Simulation summary

FeZr4Ru3Te4 (space group I-42m) by r2SCAN+rVV10 => cell volume V (Z = 2) 481.0 Å³, volume per atom 20.04 Å³
Ca2Cu(AsO4)2·2H2O (space group P21/c) by DFT (r2SCAN) => cell volume V (38 atoms) 405.8 Å³
KZnSb (space group #129) by DFT (LDA) => cell volume V (Z = 2) 158.3 Å³
rhombohedral La2NiMnO6 (space group #148) by DFT (r2SCAN) => cell volume V (hexagonal axes, 30 atoms) 346.5 Å³
LaSeBr (space group P4/nmm) by vdW-DF3-opt2 => cell volume V 163.0 Å³, number of atoms in the cell 6
TaNbMo2 (space group #10) by optB88-vdW => cell volume V 67.49 Å³, number of formula units Z 1
Sr2ScAgO4 (space group #123) by DFT (PBEsol) => cell volume V 132.2 Å³, number of atoms in the cell 8
AgCuF3 (space group #140) by DFT (r2SCAN) => cell volume V (Z = 4) 241.8 Å³
Rb2MnU2Se6 (space group #12) by r2SCAN+rVV10 => cell volume V 698.7 Å³, number of atoms in the cell 22, volume per atom 31.76 Å³
Sr4ZnIn (space group P4/mmm) by optB88-vdW => cell volume V (6 atoms) 226.6 Å³
Ta4Rh5In (space group P4/mmm) by MACE-MPA-0 (machine-learned potential) => cell volume V (Z = 1) 162.2 Å³
TaPt2Se4STe (space group Cm) by DFT (r2SCAN) => cell volume V (18 atoms) 423.3 Å³
MgTaPt2 (space group P4/mmm) by PET-MAD-S 1.6 (machine-learned potential) => cell volume V 63.34 Å³, number of atoms in the cell 4
CoNi2Si3 (space group #123) by DFT (r2SCAN) => cell volume V 64.09 Å³, number of atoms in the cell 6
La2C2Cl (space group #12) by r2SCAN+rVV10 => cell volume V 405.6 Å³, number of formula units Z 4
LuCr2AlO6 (space group R3) by hybrid DFT (HSE06) => cell volume V (hexagonal axes) 306.5 Å³, number of formula units Z 3, volume per atom 10.22 Å³
Ti3SnO8 (space group #21) by DFT (PBEsol) => cell volume V (Z = 2) 288.1 Å³, volume per atom 12.01 Å³
Li2InIO6 (space group R3) by DFT (PBE) => cell volume V (hexagonal axes) 331.8 Å³, number of formula units Z 3
CsNa2Sb (space group #225) by OFR2 => cell volume V (16 atoms) 503.0 Å³
LiGaO2 (space group P41212) by DFT (PBEsol) => cell volume V (Z = 4) 179.4 Å³
Mo2N (space group #194) by DFT (r2SCAN) => cell volume V (Z = 2) 72.12 Å³
Ge-III by Tersoff (force field) => cell volume V 261.4 Å³, number of atoms in the cell 12, volume per atom 21.78 Å³
Hf3CoPd2Ge3 (space group #38) by DFT (r2SCAN) => cell volume V 291.3 Å³, number of atoms in the cell 18, volume per atom 16.18 Å³
CuPt-ordered GaAlAs2 by GFN1-xTB (tight binding) => cell volume V (hexagonal axes, 12 atoms) 292.5 Å³
YCoFeGe2 (space group #119) by LAK => cell volume V (10 atoms) 162.1 Å³
ScHf2N3 (space group #164) by DFT (PBEsol) => cell volume V 67.82 Å³, number of atoms in the cell 6
InGa2Al2N5 (space group #44) by PET-MAD-S 1.6 (machine-learned potential) => cell volume V (20 atoms) 234.8 Å³
CsK2Lu3O6 (space group #12) by hybrid DFT (HSE06) => cell volume V 390.7 Å³, number of formula units Z 2
CdAgBi (space group #186) by vdW-DF-cx+U => cell volume V 150.1 Å³, number of formula units Z 2, volume per atom 25.01 Å³
NaGaS2 (space group C2/c) by vdW-DF3-opt2 => cell volume V (16 atoms) 337.6 Å³, volume per atom 21.10 Å³
BaPd4Ge12 (space group #204) by DFT (PBEsol) => cell volume V 649.7 Å³, number of atoms in the cell 34
Pt2Cu (space group #63) by DFT (r2SCAN) => cell volume V 169.9 Å³, number of formula units Z 4